Calculated properties

Formula  Symmetry  Theory  Result
MgZr2SnO6  Pc, no. 7  r2SCAN+rVV10  unit cell volume 1006 Å³; number of atoms in the cell 80; volume per atom 12.57 Å³
ordered Hf1.5Ti0.5CN  P-6m2, no. 187  vdW-DF-cx  unit cell volume 91.45 Å³; number of atoms in the cell 8
BaCuO2  P3121  r2SCAN+rVV10  unit cell volume (12 atoms) 191.6 Å³
Pb3Bi2S6  R-3m  r2SCAN+rVV10  unit cell volume (hexagonal axes) 863.9 Å³; number of formula units Z 3